DFT results

Calculations on AgCuCdSiTe4 (I-4, #82) with HSE06 hybrid DFT yield a cell volume (Z = 2) of 478.2 Å³ and a volume per atom of 29.89 Å³. Calculations on alpha-As2Te3 (C2/m) with rev-vdW-DF2 yield a unit cell volume of 574.6 Å³ and a number of atoms in the cell of 20. With r2SCAN meta-GGA, we obtain for Fr2NaFeCl6 (Fm-3m, #225) a volume of the unit cell (40 atoms) of 1143 Å³. With r2SCAN meta-GGA, we obtain for KSr4Al3(BO3)6 (R-3, #148) a unit cell volume (hexagonal axes) of 1066 Å³, a number of atoms in the cell of 96 and a volume per atom of 11.10 Å³.